## orthorhombic GaOCl in Pnnm, #58
rev-vdW-DF2 results
cell volume: 225.5 Å³
number of formula units Z: 4

## monoclinic FeAsO4 in P21/c, #14
r2SCAN+U results
cell volume (Z = 4): 301.0 Å³

## cubic Ca3CdS4 in Pm-3m, #221
r2SCAN+rVV10 results
cell volume (8 atoms): 177.2 Å³

## RbLiSO4 in Pna21
PBE0 results
cell volume: 428.7 Å³
number of formula units Z: 4

## rhombohedral GaBSb2 in R3m, #160
DFT-PBEsol results
cell volume (hexagonal axes): 276.0 Å³
number of atoms in the cell: 12

## tetragonal Hg4S2SeTe in P-4m2, #115
PET-MAD-S 1.6 (machine-learned potential) results
cell volume: 233.8 Å³
number of atoms in the cell: 8
volume per atom: 29.23 Å³

## monoclinic Sb4SeS3I4 in Pm, #6
PBE+D3 results
cell volume: 372.8 Å³
number of formula units Z: 1
volume per atom: 31.07 Å³

## TaNb2Al in P4/mmm
r2SCAN+SOC results
cell volume (Z = 1): 69.64 Å³

## La4CoBi2 in Cmmm
BEEF-vdW results
cell volume (Z = 2): 442.6 Å³
volume per atom: 31.61 Å³

## cubic Co2InSn in Fm-3m, #225
DFT-r2SCAN results
cell volume: 239.8 Å³
number of atoms in the cell: 16
volume per atom: 14.99 Å³

## tetragonal ZnSc2SiO6 in I4/m, #87
PET-MAD-S 1.6 (machine-learned potential) results
cell volume: 194.2 Å³
number of formula units Z: 2

## cubic OsGe in P213, #198
DFT-PBEsol results
cell volume: 116.2 Å³
number of atoms in the cell: 8
volume per atom: 14.52 Å³